Calculated properties

Within r²SCAN+rVV10 and r²SCAN, P₂Sr₄Te (space group Fd3̄m, No. 227) is found to have a wavenumber of the most intense infrared band of 221 cm-1, a highest infrared intensity among the vibrational modes of 1884 km/mol, a sum of IR intensities of 2083 km/mol and a largest ω_LO among the polar modes of 274 cm-1.

Within r²SCAN+rVV10, SiPI (space group Pca21) is found to have a hole density-of-states effective mass of 2.0 m₀, a valence band effective density of states N_v at 300 K of 7e+19 cm^-3 and an energy separation between the two highest valence bands of 0.02 eV.

Cu(IO3)(OH) (space group Pnma) (at 300 K) was studied in r²SCAN+rVV10, where its a-axis lattice thermal conductivity equals 2.9 W/m-K, its κ_ph ∥ b equals 5.0 W/m-K and its lattice thermal conductivity along the c axis equals 2.0 W/m-K.

AlLaNiZn₂ (space group Imm2, No. 44) was studied in r²SCAN, where its average Bader charge of La equals 1.48 e, its average Bader charge of Ni equals -1.36 e, its average Bader charge of Zn equals -0.52 e and its average Bader charge of Al equals 0.91 e.

Within r²SCAN+rVV10, LiGeTe2 (space group P2/m) is found to have a compression modulus of 24 GPa.

C₁₂H₁₄N₂O₄S (space group Pc, No. 7) was studied in r²SCAN+rVV10, where its d_NN(H–O) equals 1.01 Å, its d_NN(H–N) equals 1.02 Å, its d_NN(C–H) equals 1.08 Å, its d_NN(C–O) equals 1.22 Å, its d_NN(C–N) equals 1.32 Å and its minimum C–C interatomic distance equals 1.37 Å.

Within r²SCAN+rVV10, TaSi2 (space group Cmcm) (on the lattice of ZrSi2) is found to have a DOS within ~0.2 eV of E_F of 0.406 states/eV per atom.

Within r²SCAN+rVV10, C₁₂H₁₂N₂O₂S₂ (space group P1̄, No. 2) is found to have a d_NN(C–H) of 1.08 Å, a d_NN(C–O) of 1.22 Å, a d_NN(C–N) of 1.30 Å, a minimum C–C interatomic distance of 1.39 Å and a d_NN(C–S) of 1.73 Å.

Within r²SCAN, ZrRh5Al4 (space group P4/mmm) is found to have a CIELAB lightness L* of 76, an a* of 5, a colour coordinate b* of 4 and a chroma C* of 6.

B₃Ru₂ (space group P6₃/mmc, No. 194) was studied in r²SCAN+DMFT at 600 K with a fixed double counting, paramagnetic, where its paramagnetic DMFT band gap equals 0.0 eV, its m*/m_band (DMFT) equals 1.11, its γ_DMFT per f.u. equals 2.2 mJ/(mol K²), its maximum DMFT instantaneous local moment √⟨m_z²⟩ equals 1.49 Bohr magnetons and its DMFT long-time local moment along one axis in the paramagnetic state, maximum over sites equals 0.05 Bohr magnetons.

Within r²SCAN, Ce₆Mg₂₃Si (space group Fm3̄m, No. 225) is found to have a spectral position of the reflectivity minimum of 580 nm and a reflectance at the dip of 58 %.

Ga₂Ir₃V (space group P4/mmm, No. 123) was studied in r²SCAN, where its 11 component of the elastic stiffness tensor in Voigt notation equals 450 GPa, its 12 component of the elastic stiffness tensor in Voigt notation equals 105 GPa, its 13 component of the elastic stiffness tensor in Voigt notation equals 216 GPa, its 33 component of the elastic stiffness tensor in Voigt notation equals 318 GPa, its 44 component of the elastic stiffness tensor in Voigt notation equals 119 GPa and its 66 component of the elastic stiffness tensor in Voigt notation equals 90.9 GPa.

Within r²SCAN+rVV10, the 119Sn Mössbauer spectrum of ordered SnTe₀.₂₅Se₀.₇₅ (space group Pm, No. 6) is found to have a site-averaged isomer shift δ_IS (CaSnO₃ or SnO₂ reference) of 3.27 mm/s.

Within r²SCAN+rVV10 and r²SCAN, sodium yttrium bromide (Na₃YBr₆) (space group P2₁/c, No. 14) is found to have a wavenumber of the most intense infrared band of 194 cm-1, a highest infrared intensity among the vibrational modes of 190 km/mol, a sum of IR intensities of 1308 km/mol and a largest ω_LO among the polar modes of 241 cm-1.

La2Co5B4 (space group C2/m) was studied in r²SCAN, where its partial DOS of La 5d states at E_F per eV and La atom equals 0.27, its partial DOS of La 4f states at E_F per eV and La atom equals 0.066, its partial DOS of Co 3d states at E_F per eV and Co atom equals 0.72 and its partial DOS of B 2p states at E_F per eV and B atom equals 0.20.

Li2ZnSe2 (space group Pmm2) was studied in HSE, where its calculated direct gap E_g^dir equals 2.81 eV and its calculated E_gap with SO coupling equals 2.69 eV.

Co₂PtRb₂S₄ (space group Fmmm, No. 69) was studied in r²SCAN, where its Rb 4p PDOS per atom integrated over occupied states equals 6.0, its Rb 4p-band center vs. VBM (occupied states) equals -11.94 eV, its Co 3d PDOS per atom integrated over occupied states equals 7.7, its Co 3d-band center vs. VBM (occupied states) equals -1.95 eV, its Pt 5d PDOS per atom integrated over occupied states equals 8.7 and its Pt 5d-band center vs. VBM (occupied states) equals -3.59 eV.

Within HSE, BiIn₃O₁₆Ta₄ (space group P1, No. 1) is found to have a calculated electronic band gap of 4.15 eV.

Al₃Ca₂FO₆ (space group P1̄, No. 2) was studied in r²SCAN+rVV10, where its net magnetization equals 0.00 μ_B/atom.

CB electrons in Cd₂CuGaS₄ (space group Cm, No. 8) was studied in r²SCAN with spin–orbit coupling (remark: The undoped crystal's own electrons and holes change the coefficient by 10 μV/K or more up to 10¹⁸ per cm³ at 600 K and up to 10¹⁹ at 900 K, and the second set's often at heavier doping and lower temperature too. Those values hang on the gap, and on giving electrons and holes the same relaxation time. r2SCAN usually makes a gap too narrow. HSE06 gives these bands a gap of 1.13 eV), where its peak relaxation-time-normalized power factor at 300 K equals 1.4 ×10¹⁰ W/(m K² s), its peak relaxation-time-normalized power factor at 600 K equals 4.2 ×10¹⁰ W/(m K² s) and its peak relaxation-time-normalized power factor at 900 K equals 9.1 ×10¹⁰ W/(m K² s).

Within r²SCAN+rVV10, CH₂ClI (space group Pna2₁, No. 33) is found to have a Cl 3p-band center vs. VBM (occupied states) of -2.78 eV.

N vacancy in ZnAlON (space group Pmc21) was studied in r²SCAN with HSE06 band edges (remark: further charges may be stable), where its zero-phonon line (ZPL) for electron capture at q = +3 equals 2.75 eV, its relaxation energy E_rel (electron capture, initial charge +3) equals 1.13 eV, its mean energy of the phonons coupled to electron capture by a center of charge +3 equals 38 meV, its HR factor S, lower limit (e⁻ capture, charge state +3) equals 29.6, its classical barrier for electron capture by multiphonon emission at a center of charge +3 equals 0.58 eV and its emission peak energy for radiative electron capture in charge state +3 equals 1.62 eV.

Within PET-OMat-S (machine-learned potential), AuMgPtTa (space group P4mm, No. 99) is found to have an atomic volume of 16.9 Å³/atom.

Within r²SCAN+D3(BJ), Br₆TiV (space group P3̄1m, No. 162) (constrained to the HfVBr₆ lattice) is found to have a mean NN distance of 2.541 Å and a ⟨d_NN⟩ (Ti site, 6-fold coordination) of 2.534 Å.